Simulation summary

According to GGA-PBEsol, NbSbP2O10 in P4mm has an electron band mass of 0.35 m_0.